DFT results

Within r2SCAN, monoclinic Be1 Nd2 O6 Ti1 [C2/m] is found to have an enthalpy of formation of -3.37 eV/atom.
cubic Ga1 Ge1 Pd1 [F-43m] was studied in r2SCAN+rVV10, where its enthalpy of formation equals -0.32 eV/atom.
Within r2SCAN+rVV10, Cs3Co4Se4Cl2 [I4/mmm] is found to have an enthalpy of formation of -1.00 eV/atom.
trigonal Ni2 Pt3 [P-3m1] was studied in PBE, where its enthalpy of formation equals 0.15 eV/atom.
Within PBE, cubic thallium hexachloroplatinate [Fm-3m] is found to have an enthalpy of formation of -0.83 eV/atom.
tetragonal F12 K4 Ni3 [I4_1/amd] was studied in r2SCAN+U, where its enthalpy of formation equals -2.54 eV/atom.
Within r2SCAN+rVV10, trigonal Pb1 Te2 Zn1 [P3m1] is found to have an enthalpy of formation of -0.47 eV/atom.
MgPdBr6 [R-3] was studied in r2SCAN+rVV10, where its enthalpy of formation equals -0.72 eV/atom.